Simulation summary

crystal & space group & method & remark & net magnetic moment μ [μB per atom] \\
\hline
tetragonal Fe$_{2}$OI$_{2}$ & I4/mmm & r2SCAN & - & 0.00 \\
cubic Sr$_{3}$CTe & Pm$\bar{3}$m & r2SCAN+rVV10 & - & 0.00 \\
tetragonal CuAgKF$_{4}$ & I$\bar{4}$m2 & r2SCAN+rVV10 & - & 0.00 \\
orthorhombic IrAgO$_{3}$ & Cmcm & r2SCAN & the magnetic order is undecided & 0.00 \\
rhombohedral MnCsCl$_{3}$ & R$\bar{3}$m & r2SCAN+U+rVV10 & - & 0.00 \\
cubic Pt$_{2}$TiMg & Fm$\bar{3}$m & PBEsol & - & 0.00 \\
monoclinic NbFeS$_{3}$ & P2$_{1}$/m & r2SCAN+rVV10 & - & 0.00 \\
orthorhombic MnO$_{2}$H$_{2}$ & P2$_{1}$2$_{1}$2$_{1}$ & r2SCAN+rVV10 & - & 0.00 \\
Ca5V4O9 & I4/mmm & r2SCAN & - & 0.00 \\
monoclinic Pd$_{2}$CoF$_{9}$ & C2 & r2SCAN+U & - & 0.17 \\
orthorhombic NbMg$_{2}$B$_{4}$ & Immm & r2SCAN & - & 0.00 \\
LiSr2Pt & Fm-3m & PBE & - & 0.00 \\
LiAc3Bi5 & P63/mcm & r2SCAN+rVV10 & - & 0.00 \\
rhombohedral Ta$_{3}$Ba$_{4}$LiO$_{12}$ & R3m & PBEsol & - & 0.00 \\
triclinic FeCrO$_{5}$H & P$\bar{1}$ & r2SCAN & - & 0.00 \\
orthorhombic OsMgB$_{4}$ & Cmmm & PBE & - & 0.00 \\
alpha-AuTi & - & r2SCAN & - & 0.00 \\
rhombohedral CrF$_{6}$ & R$\bar{3}$ & r2SCAN+rVV10 & - & 0.00 \\
Ba2ZnAs2 & Ibam & r2SCANh & - & 0.00 \\
L12 Al$_{3}$Dy & - & r2SCAN & 4f moments left out & 0.00 \\
hexagonal Hg$_{3}$La & P6$_{3}$/mmc & r2SCAN & - & 0.00 \\
monoclinic Mg$_{4}$CuO$_{5}$ & C2/m & r2SCAN+rVV10 & - & 0.00 \\
orthorhombic MgTb$_{2}$SrO$_{5}$ & Immm & r2SCAN & 4f moments left out & 0.00 \\
Ag2HgSnTe4 & I-42m & r2SCAN+rVV10 & - & 0.00 \\
Li3NiCo4O8 & R-3m & r2SCAN & the magnetic order is undecided & 0.00 \\
tetragonal FeNb$_{2}$H$_{2}$ & I4/mmm & r2SCAN & - & 0.00 \\
hexagonal Co$_{3}$Tc$_{3}$CaP$_{4}$ & P$\bar{6}$m2 & r2SCAN & - & 0.05 \\
monoclinic RhGaCl$_{6}$ & C2/c & r2SCAN & - & 0.00 \\
tetragonal Mo$_{4}$W$_{2}$Cs$_{3}$As$_{6}$ & I4/mmm & r2SCAN & - & 0.00 \\
tetragonal RuTa$_{2}$H & I4/mcm & r2SCAN & - & 0.00 \\
Hf4CuGe & I422 & r2SCAN & - & 0.10 \\
Cu2FeS6 & Pnnm & PBE & - & 0.00 \\